Computed values

Within r2SCAN, orthorhombic Mo2IrPt5 in #38 (-1% biaxial strain in the (001) plane) is found to have a lattice constant a of 4.540 Å, a lattice constant b of 5.445 Å, a lattice constant c of 9.704 Å, a density of 18.82 g/cm³, a mean distance to the nearest neighbour of 2.693 Å and a shortest distance from Mo to its first shell of neighbours of 2.719 Å.
cubic ordered Sn0.5Si0.5F3 in #225 was studied in r2SCAN, where its formation energy equals -2.98 eV/atom.